Calculated properties

formula & space group & theory & Re(ε) at 633 nm & imaginary relative permittivity (2nk) at 633 nm \\
\hline
tetragonal Ti2MnSi2 & No. 127 & DFT-r2SCAN & 2.7 & 18 \\